DFT (LDA) run on Pb2Hg2Se3Te [P3m1] finished: formation enthalpy = -0.18 eV/atom
PBEsol+DMFT run on Mo4S3SeTe4 [P3m1], Br substituting for Te (site 1 of 4), substitution level 1/12 finished: largest screened d-shell local moment in the paramagnetic phase = 0.125 μ_B, maximum instantaneous local moment of a d shell = 1.787 μ_B
r2SCAN+rVV10 run on C18H22N4O8 [P-1] finished: band gap pressure coefficient = -45.3 meV/GPa, calculated bandgap volume deformation potential αV = 0.63 eV, calculated logarithmic volume derivative of the minimum direct bandgap = 0.59 eV, K = 14.0 GPa
DFT (r2SCAN) run on ThSiO4 [I41/amd], (100) surface finished: VBM depth below vacuum = 7.13 eV
DFT (r2SCAN) run on Nb2MoGe2 [P4/mbm] finished: ρ = 8.742 g/cm^3, mean nearest-neighbour (NN) spacing = 2.596 Å, unit-cell edge length a = 6.716 Å, c = 3.596 Å, average distance d_avg from Ge to the 9 nearest atoms = 2.652 Å
DFT (r2SCAN) run on YSc2In3S6 [C2/m] (remark: without LO-TO splitting) finished: highest phonon wavenumber at q = 0 (without LO–TO splitting) = 290 cm⁻¹
r2SCAN+rVV10 run on monolayer WSSe (Se side down) on TaN(100) finished: interfacial separation d_int = 2.855 Å, work function Φ of the contact = 3.107 eV, change in vacuum level upon adsorption of the 2D material = 1.338 eV
DFT (r2SCAN) run on V6GeSb [Pm-3] (remark: metallic, and in good metals electrons carry most of the heat) finished: bulk-to-shear modulus ratio = 2.43, longitudinal wave speed cL = 6.34 km s⁻¹, S-wave velocity VS = 3.27 km s⁻¹, mean sound speed = 3.66 km s⁻¹, Debye temperature TD = 451 K, minimum lattice contribution to the thermal conductivity = 1.2 W/mK